Simulation summary

cubic Nb (110)/tetragonal ZrO2 (001) interface, fit 3
functional: r2SCAN+rVV10 with HSE06 band edges
remark: this method failed a lab check: a barrier's change between two metals on one substrate
n-type SBH: 1.02 eV
p-type SBH: 4.67 eV

amorphous GeSiSbSe (atomic ratio Ge:Si:Sb:Se = 13:20:25:42)
functional: r2SCAN+rVV10
remark: a learned potential made the glass
density: 4.378 g cm⁻³
Young's modulus of elasticity: 22.046 GPa
mean coordination number (MCN): 2.940
average nearest-neighbor bond length: 2.501 Å
formation energy: -0.145 eV/atom

AgAuGaMg2 [P2_1/m]
functional: r2SCAN
PDOS(EF) of silver 4d orbitals per eV per atom of Ag: 0.033
PDOS(EF) of gold 5d orbitals per eV per atom of Au: 0.061
PDOS(EF) of gallium 4s orbitals per eV per atom of Ga: 0.060
PDOS(EF) of gallium 4p orbitals per eV per atom of Ga: 0.43

ordered CsCd0.5Zn0.5F3 [Fm-3m]
functional: r2SCAN
mean Bader effective charge QB of Cs: 0.91 e
mean Bader effective charge QB of Cd: 1.49 e
mean Bader effective charge QB of Zn: 1.52 e
mean Bader effective charge QB of F: -0.81 e

Ta2NbRh [Ama2]
functional: r2SCAN
unscreened Drude ħω_p: 3.74 eV
energy of the lowest-lying plasmon: 10.41 eV
−ε1/ε2 at 633 nm: 0.10
solar-weighted absorptance of an optically thick sample: 34 %
fraction of daylight transmitted by a 10-nm-thick film: 10 %
width of the energy range where the principal components of Re ε differ in sign: 0.00 eV

hexagonal Ho (10-10) on cubic LiCl (100)
functional: r2SCAN+rVV10
remark: this method failed a lab check: work of separation
W_sep: 0.583 J m⁻²

Fe2Pd8Ge [C2/m]
functional: r2SCAN
net magnetization: 0.76 Bohr magnetons per atom

BaCdLa2O5 [Immm]
functional: PBEsol
lowest q = 0 optical phonon frequency ν_opt (minus sign if imaginary): -165.9 cm^-1
average high-frequency dielectric constant: 4.842
long-wavelength index of refraction (isotropic average): 2.200

MgY2Zr [P4/mmm]
functional: r2SCAN
V/N: 28.1 Å³ per atom

Ni4TaZn5 [P4/mmm]
functional: r2SCAN
CIELAB lightness L*: 79
CIE a*: 0.00
colour coordinate b*: 15
chroma (C*ab): 15

sodium cadmium phosphate [I-4]
functional: r2SCAN
formation energy per atom: -2.16 eV/atom

Mg4N4V [P-1]
functional: r2SCAN
net magnetization: 0.00 Bohr magnetons per atom

GeS2Te2Ti [P-3m1]
functional: LDA
electronic DOS in a window of about ±0.2 eV centered on the Fermi energy: 0.369 states/eV per atom

Ba3LaS4 [P2/c], at 300 K
functional: r2SCAN+rVV10
frequency ω at which the normalized cumulative κL of 100 nm grains reaches 50%: 57 cm^-1
frequency ω at which the normalized cumulative κL of 100 nm grains reaches 90%: 83 cm^-1

amorphous GaGeSiS (atomic ratio Ga:Ge:Si:S = 13:12:8:67)
functional: a learned potential
density: 2.456 g cm⁻³
number density (ρN): 35.636 atoms/nm³
average CN: 2.725

FeNi3 [P4/mmm]
functional: r2SCAN
density: 8.88 g cm⁻³